[r²SCAN+U] triclinic MgV2O4 (P1, #1): distance between the nearest vanadium and oxygen atoms = 1.89 angstrom, distance between the nearest magnesium and oxygen atoms = 1.96 angstrom
[r²SCAN+SOC] tetragonal BaCa2Ti2H14 (I4/mmm, #139): intrinsic conductivity per unit relaxation time (σ/τ) at T = 900 K = 0.00015 ×10¹⁸ per Ω m s
[r²SCAN+SOC] tetragonal Co2MnGe (P4/mmm, #123): spin magnetisation = 1.26 T; vs experiment: Co2MnGe (Fm-3m): saturation magnetisation = 1.307 T (bulk)
[r2SCAN] rhombohedral Sr3ErRhO6 (R-3c, #167): effective mass of holes in the a–b plane = 5.0 m0, hole effective mass along c = 5.1 m0